Calculated properties

Task: estimate the HSEsol result for Pt₇ScCa₂P₃ in I4̄m2.
Answer: cell volume V (Z = 2) 430.6 Å³ and volume per atom 16.56 Å³

Q: What does r²SCAN give for Pt₂Co in Cmcm?
A: The cell volume (12 atoms) is 170.2 Å³.

Q: What does r²SCAN give for NbMoSn2 in Cmmm?
A: The volume of the conventional unit cell is 533.3 Å³ and the number of atoms in the cell is 24.

Q: What does LDA give for KRb₂TeH in P4/mmm?
A: The volume of the unit cell (5 atoms) is 151.8 Å³ and the volume per atom is 30.35 Å³.

Task: estimate the r²SCAN+rVV10 result for AlSb in P6₃/mmc.
Answer: volume of the conventional unit cell 92.44 Å³ and number of formula units Z 2

Q: What does r²SCAN+rVV10 give for TaB₂PO₈ in R3?
A: The volume of the unit cell (hexagonal axes, Z = 9) is 1646 Å³ and the volume per atom is 15.24 Å³.

Task: estimate the r²SCAN+U result for Cu2NiSiO5 in C2/m.
Answer: unit cell volume 405.0 Å³ and number of atoms in the cell 36

Task: estimate the PET-OMAD-S (machine-learned potential) result for In₂Cu in Fm3̄m.
Answer: conventional cell volume 243.9 Å³ and number of formula units Z 4

Q: What does PBEsol+D3(BJ) give for Mg₆Se₄TeS in Cm?
A: The unit cell volume is 630.0 Å³ and the number of atoms in the cell is 24.

Task: estimate the GGA-PBE result for rhombohedral GeTe.
Answer: unit cell volume (hexagonal axes) 167.4 Å³ and number of formula units Z 3

Q: What does r²SCAN+U+rVV10 give for ReMoCsO₇ in Cc?
A: The cell volume V is 634.0 Å³, the number of atoms in the cell is 40 and the volume per atom is 15.85 Å³.

Task: estimate the GGA-PBE result for In₄Au₃AgN₄I₄ in C2.
Answer: cell volume (Z = 2) 805.0 Å³